Ca2CuO3 in Immm, H substituting for O (next to 1 Cu), 3.7% H by HISS (remark: doubtful: the cell isn't fully relaxed) → density of states N(E) averaged over approximately EF ± 0.4 eV 0.066 states/eV per atom